Within r2SCAN meta-GGA, NaTl3Tc2O8 (C2/m, monoclinic) is found to have a total DOS at the Fermi energy calculated with SOC of 0.14 per eV per atom.

Within r2SCAN meta-GGA, Ti10CuSn6 (P-31m, trigonal) is found to have a modulus of rigidity (G) of 45.1 GPa, a modulus of elasticity in tension of 119 GPa, a ν of 0.32, a theoretical density of 6.60 g/cm3, a K of 111 GPa and an AU of 2.6.

The Mo_V defect (site 3 of 3) in Ta4V3Rh (P4/mmm, tetragonal) (1/12 substitution) was studied in r2SCAN+rVV10, where its average DOS within approximately ±0.4 eV of the Fermi level equals 1.005 states/eV per atom.

Within r2SCAN meta-GGA, Ni5Zn2Al (I4/mmm, tetragonal) is found to have a plasma frequency ωp of 4.06 eV, a root mean square (RMS) electron velocity on the Fermi surface of 3.56 ×10⁵ m/s, a product of resistivity and mean free path of 11.8 ×10⁻¹⁶ Ω m², a smallest principal plasma frequency of 3.63 eV, a Drude plasma energy (maximum over directions) of 4.81 eV and a resistivity–mean free path product along the best axis of 8.75 ×10⁻¹⁶ Ω m².

Within r2SCAN with HSE06 band edges, the V_Na defect in NaI3O8 (P-4, tetragonal) (Wyckoff position 1c at (0.5, 0.5, 0), chemical potentials set by the host's decomposition phases) is found to have a defect formation energy at the valence band maximum (q = -1) of 2.76 eV.

Within HSE06 hybrid DFT, NaSrRhH6 (F-43m, cubic) is found to have a calculated energy gap of 4.36 eV.

Within HSE06 hybrid DFT, ScPdGa (P-6m2, hexagonal) (remark: doubtful: it includes the strain energy of another functional's geometry) is found to have an E − E(Pnma) of 50.10 meV per atom.

ScZrSn2 (P2/c) was studied in r2SCAN meta-GGA, where its calculated energy gap equals 0.00 eV.

Ra2LaOsO6 (Fm-3m, cubic) (under biaxial strain of +3% in the (001) plane) was studied in MS1, where its cell volume per atom equals 17.1 Å3/atom.

HfTa2Nb2 (C2/m, monoclinic) (cell parameters taken from TiTa2Nb2) was studied in r2SCAN meta-GGA (remark: without LO-TO splitting), where its highest Γ-point phonon frequency equals 172 cm^-1.

Ba2Au4Sn3Ge (P-4m2, tetragonal) was studied in r2SCAN meta-GGA, where its Ba 5d PDOS at EF (states/eV/Ba atom) equals 0.46, its Au 5d PDOS at EF (states/eV/Au atom) equals 0.11, its Sn 5s PDOS at EF (states/eV/Sn atom) equals 0.047, its Sn 5p PDOS at EF (states/eV/Sn atom) equals 0.56, its Ge 4s PDOS at EF (states/eV/Ge atom) equals 0.077 and its Ge 4p PDOS at EF (states/eV/Ge atom) equals 0.44.

WPdPt4 (Pmmm, orthorhombic) was studied in r2SCAN meta-GGA, where its electronic DOS at the Fermi energy equals 0.72 per eV per atom.

CeCoGe (P4/nmm, tetragonal) was studied in r2SCAN meta-GGA, where its bulk modulus B0 equals 70 GPa.

Within r2SCAN+rVV10, C10H10BiN11 (Cmc2_1, orthorhombic) is found to have a mh* (∥ b) of 3.0 m₀ and a hole effective mass along c of 4.5 m₀.

a (11-20)-oriented skutterudite Co2Ge3S3 surface (R-3, rhombohedral) (top layer Ge2S2, then Co4Ge2S2) was studied in r2SCAN meta-GGA, where its workfunction equals 4.89 eV.

Mg7Ag5In (Imm2, orthorhombic) was studied in r2SCAN meta-GGA, where its Bader partial charge averaged over Mg sites equals 1.38 e, its Bader partial charge averaged over Ag sites equals -1.71 e and its Bader partial charge averaged over In sites equals -1.09 e.

Within HSE06 hybrid DFT, the H_i defect in CaAl2O4-II is found to have an E(1+/1-) - E_VBM of 4.42 eV and an E_CBM - E(1+/1-) of 1.84 eV.

Within r2SCAN meta-GGA, Sc4Pt2AgZn (R-3m) (remark: metallic, and in good metals electrons carry most of the heat) is found to have a B/G of 2.77, a longitudinal sound velocity of 4.55 km s⁻¹, a transverse wave speed cT of 2.25 km s⁻¹, a mean acoustic wave velocity of 2.52 km s⁻¹, a TD of 285 K and a minimum lattice thermal conductivity of 0.73 W/mK.

Within r2SCAN meta-GGA, Ba2ZnS2F2 (P-4m2, tetragonal) is found to have a hole effective mass mh* in the (001) plane of 1.3 m₀.

Within r2SCAN meta-GGA, the 99Ru Mössbauer spectrum of Co2RuIr (I-4m2, tetragonal) is found to have a ruthenium isomer shift referenced to metallic ruthenium of -0.06 mm/s, a Ru quadrupole interaction eQV_zz of -0.03 mm/s, an EFG tensor eigenvalue Vzz for Ru of -0.36 ×10²¹ V/m² and an EFG asymmetry parameter η at the Ru site of 0.00.

Ba5SrAu3 (P2/m, monoclinic) was studied in r2SCAN meta-GGA, where its product of resistivity and electron mean free path along the least favourable axis equals 53.6 ×10⁻¹⁶ Ω m².

Within PBEsol+DMFT, Cr5P4 (I4/m, tetragonal) is found to have a maximum long-time d-shell magnetic moment in the paramagnetic phase of 0.367 μ_B and a max. instantaneous d moment of 1.941 μ_B.

MgZr2Ru5B2 (P4/mbm, tetragonal) was studied in r2SCAN meta-GGA, where its λ at the reflectance dip equals 550 nm and its R at the reflectance dip equals 46 %.

Hf4CuSi3 (Pmm2, orthorhombic) was studied in r2SCAN meta-GGA, where its ΔHf equals -0.72 eV per atom.

InAlPAs (Pmm2, orthorhombic) (uniaxially strained by +1.5% along [001], zero transverse strain) was studied in evGW0@r2SCAN, where its calculated energy gap equals 1.67 eV.

Within r2SCAN+rVV10, RaCrS2 (P4/nmm, tetragonal) is found to have a cell volume per atom of 25.0 Å3/atom.

CaLa3Zn2 (P4/mmm, tetragonal) was studied in r2SCAN meta-GGA, where its Weiss temperature equals 24 K.

a (001)-oriented PdAu2Al6 surface (Immm, orthorhombic) (6.3 Å thick) was studied in HSEsol+SOC (remark: doubtful: it includes the strain energy of another functional's geometry), where its surface formation energy equals 1.41 J m⁻².

Within r2SCAN+rVV10, cubic Ca(100) on cubic Ir(100) is found to have a W_sep of 3.68 J m⁻², a minimum atom–atom distance between film and substrate of 2.98 angstrom and a contact potential of -2.86 eV.

Within r2SCAN+U shifted to the HSE06 gap, Ba2ScMoO6 (P42/mnm) is found to have an index of refraction at 589 nm for light polarized perpendicular to the c-axis of 1.85 and a refractive index along the c axis at 589 nm of 1.28.

CsNpTe2 (P6_3/mmc, hexagonal) was studied in r2SCAN+rVV10, where its site-resolved magnetic moment (Np) equals 3.86 μ_B and its site-resolved magnetic moment (Te) equals -0.05 μ_B.

CsAsF4 (P21) was studied in r2SCAN meta-GGA, where its dominant Raman mode frequency equals 650 cm^-1, its percentage of the total Raman spectral area in the strongest line equals 25, its scattering efficiency of the strongest Raman line equals 31 ×10⁻⁹ per cm per sr, its sum of the scattering efficiencies of all Raman lines equals 120 ×10⁻⁹ per cm per sr and its average electronic dielectric constant equals 2.16.